We ran r2SCAN+U on CrO₆PuZn [P3̄1c] and found that its total magnetic moment is 4.00 μB/formula unit.

We ran r2SCAN+rVV10 on As₂Bi₄S₃ [R3̄m] and found that its net moment is 0.00 μB/formula unit.

We ran r2SCAN on CsRb2VF7 [P4/mbm] (remark: another spin order may be lower) and found that its net magnetic moment is 1.00 μB/formula unit.

When Hg₂Mn₂STe₃ [R3m] is calculated with r2SCAN (remark: another spin order may be lower), the total magnetic moment is 9.94 μB per formula unit.

We ran r2SCAN on antiperovskite Mn3NiN [Pm-3m] and found that its net magnetic moment is 0.00 μB/formula unit.

When Fe₆Ga₆Ho [Immm] is calculated with r2SCAN (remark: 4f moments left out), the total magnetic moment is 13.07 μB/formula unit.

When Be₃Ga₂O₁₈Si₆ [C2] is calculated with r2SCAN, the magnetic moment is 0.00 μB/formula unit.

When Rb5Ba2O [I-4m2] is calculated with r2SCAN+rVV10, the net magnetic moment is 0.00 μB per formula unit.

When Ag₅Ga [C2/m] is calculated with OFR2, the total magnetic moment is 0.00 μB/formula unit.

When AlGeTi₆ [Amm2] is calculated with r2SCAN, the magnetic moment is 0.00 μB per formula unit.

We ran r2SCAN on Hf4TiC5 [R-3m] and found that its total magnetic moment per formula unit is 0.00 Bohr magnetons.

When O₁₀Rh₃V₂ [P4₂/mnm] is calculated with r2SCAN+rVV10, the net moment per formula unit is 0.00 μB.

When GdPa2O6 [Immm] is calculated with r2SCAN, the total spin moment is 6.00 μB per formula unit.

We ran r2SCAN on pyrochlore bismuth stannate and found that its magnetic moment is 0.00 μB/formula unit.

When LaY12In3 [P4/mmm] is calculated with r2SCAN, the magnetic moment per formula unit is 0.00 μB.

When Mg₂MnO₄Zn [P4mm] is calculated with AM05 (remark: not the ground state), the total magnetic moment is 4.76 μB/formula unit.

When Co3Pd5 [P4/mmm] is calculated with LDA, the net moment is 7.47 μB/formula unit.

When TeO [P212121] is calculated with r2SCAN+rVV10, the net magnetic moment is 0.00 μB per formula unit.

When AgLaLiTe₄ [P4/nmm] is calculated with r2SCAN+rVV10, the net magnetic moment is 0.00 μB per formula unit.

When nickel chromate [C2/m] is calculated with r2SCAN+U, the net moment is 2.00 μB/formula unit.

We ran r2SCANh on Au(NO2)(NO3)4 [P21/c] and found that its net magnetic moment is 0.00 μB per formula unit.

When PdPt₃V₂ [Cmmm] is calculated with r2SCAN, the total spin moment is 0.00 μB/formula unit.

When Mg₇V [I4/mmm] is calculated with LAK, the total spin moment is 0.00 μB/formula unit.

When Ni₂Pu₂Sn [P4/mbm] is calculated with r2SCAN+rVV10, the net magnetic moment is 0.00 μB per formula unit.

When CuSe₇SnY₃ [P6₃] is calculated with r2SCAN, the net magnetic moment is 0.00 μB per formula unit.

We ran PBE0 on bradleyite (CMgNa₃O₇P) and found that its magnetic moment per formula unit is 0.00 μB.

We ran r2SCAN+U+rVV10 on NiO₆Sb₃ [P1̄] and found that its magnetic moment per formula unit is 0.00 μB.

When NiSi₃Ti₃ [C2/m] is calculated with r2SCAN, the total spin moment per formula unit is 0.00 μB.

When CoSnO3 [R-3] is calculated with rev-vdW-DF2 (remark: not the ground state), the net magnetic moment is 0.00 μB/formula unit.

When kesterite Ag2ZnGeS4 [I-4] is calculated with HSE06, the total magnetic moment is 0.00 μB per formula unit.

We ran r2SCAN on NbCoSi [Pnma] and found that its total spin moment per formula unit is 0.00 μB.

When BiO₆Re₂ [C2/c] is calculated with r2SCAN, the total magnetic moment per formula unit is 0.00 Bohr magnetons.